DFT results

MnV2Se2S2 in C2/m, monoclinic by r2SCAN meta-GGA -> bulk modulus 72 GPa
Mg2NF in I41/amd, tetragonal by r2SCAN meta-GGA -> computed minimum vertical gap between the valence and conduction bands 2.98 eV
V6CoNi in Pm-3 by r2SCAN meta-GGA -> interband contribution to ε2 at 3 eV 18, interband contribution to ε2 at 5 eV 9.8
CrAl3 in P63/mmc, (0001) surface, 4.5 Å film by WC -> electron work function 4.2 eV
RbIrO3 in P63/mmc, hexagonal by r2SCAN meta-GGA -> cell volume per atom 17 Å³/atom
Ba3SiO5 in I4/mcm by DD-r²SCANH with spin-orbit coupling -> computed band gap 6.3 eV
Ca3Rh4Ga4 in I-43m, cubic by r2SCAN meta-GGA -> rigidity modulus 36.7 GPa, Young's modulus 98.4 GPa, Poisson coefficient 0.34, density 6.15 g/cm³, bulk modulus −V(∂P/∂V) 101 GPa, A^U 0.03
Na2CoSnI6 in R3, rhombohedral by MACE-MPA-0 (machine-learned potential) -> C44 7.13 GPa, Poisson's ratio (Voigt–Reuss–Hill average) 0.328, polycrystalline P-wave velocity 2.483 km/s, vt (polycrystal) 1.255 km/s, Debye temperature derived from elastic moduli 126.1 K
SeS in C2, monoclinic, holes by HSE06+SOC -> Seebeck coefficient (1e+18 cm⁻³ doping, 300 K) 556 uV/K, Seebeck coefficient (1e+19 cm⁻³ doping, 300 K) 359 uV/K, Seebeck coefficient (1e+20 cm⁻³ doping, 300 K) 174 uV/K, Seebeck coefficient (1e+21 cm⁻³ doping, 300 K) 56 uV/K
hexagonal Li3Sb in P63/mmc, neutral Li vacancy (11-fold site), under +2.4% of biaxial strain in the (0001) plane, 24-atom cell by WC (remark: doubtful) -> total spin moment ms of the cell 0.006 Bohr magnetons, maximum site-projected spin moment 0.000 Bohr magnetons
Tl2VBr5 in Cmcm, orthorhombic by r²SCAN+U+rVV10 -> formation energy relative to the convex hull 27 meV/atom, density 5.57 g/cm³, formation energy per atom including spin-orbit coupling -0.936 eV per atom
BaVNiP2 in I-4m2, -2% biaxial strain in the (001) plane by PBEsol+DMFT -> maximum PM-phase persistent d-shell moment 0.722 Bohr magnetons, largest instantaneous d-electron local moment 1.969 Bohr magnetons, effective mass enhancement 1.646
MgPSe2S in C2/m by r²SCAN+rVV10 shifted to the HSE06 gap -> n (λ = 589 nm, E nearly ⊥ ab) 2.31, refractive index n at 4° from [100] (λ = 589 nm) 2.66, refractive index at 589 nm for light polarized along b 2.70
GaCrAsO6 in P42nm by r²SCAN+U -> formation energy relative to the convex hull 36 meV/atom, density 5.71 g/cm³
ordered Cs0.8Rb0.2Br in Immm, orthorhombic by r²SCAN+rVV10 -> formation energy relative to the convex hull 38 meV/atom, cohesive energy (E_coh) 3.14 eV per atom, density 3.69 g/cm³
Mo13Cr3 in Amm2, orthorhombic by r2SCAN meta-GGA -> density of states at the Fermi energy 0.41 per eV per atom
WCo5 in P-62m, hexagonal by r2SCAN meta-GGA -> saturation magnetic polarisation Js 1.10 T, spin polarization ratio at the Fermi level -40 %
Mg4InSn in P4/mmm, tetragonal by r2SCAN meta-GGA -> computed band gap 0.0 eV
C40 TaGe2(0001)/rhombohedral MgB9N(0001) by r²SCAN+rVV10 -> minimum distance across the interface d_min 2.20 Å, interface dipole Δ 0.23 eV
Ba2Ag(BO3)2 in C2/m, monoclinic by r2SCAN meta-GGA -> me*[010] 0.35 m_e, me*[001] 9.3 m_e
Ca2Al3Sn in R-3m, rhombohedral by r2SCAN meta-GGA -> wavelength at the reflectance minimum 480 nm, dip reflectivity R_dip 54 %
P in P-3m1 by r²SCAN+SOC (remark: The undoped crystal's own electrons and holes change the coefficient by 10 μV/K or more up to 10¹⁹ per cm³ at 600 K and up to 10²⁰ at 900 K, and the second set's often at heavier doping and lower temperature too. Those values, of which some even have their sign reversed, hang on the gap, and on giving electrons and holes the same relaxation time. r2SCAN usually makes a gap too narrow. HSE06 gives these bands a gap of 0.81 eV) -> a-axis Seebeck coefficient αa (undoped, T = 300 K) -689 uV/K, a-axis Seebeck coefficient αa (undoped, T = 600 K) -426 uV/K, a-axis Seebeck coefficient αa (undoped, T = 900 K) -346 uV/K, thermoelectric power of the undoped crystal parallel to the c axis at 300 K 446 uV/K, thermoelectric power of the undoped crystal parallel to the c axis at 600 K 271 uV/K, thermoelectric power of the undoped crystal parallel to the c axis at 900 K 208 uV/K
TaNbPd in I4mm by r2SCAN meta-GGA -> Fermi-level density of states g(EF) in the presence of SOC 0.85 per eV per atom
Ca3C3Se in P-6m2, hexagonal by r2SCAN meta-GGA -> bulk modulus 63 GPa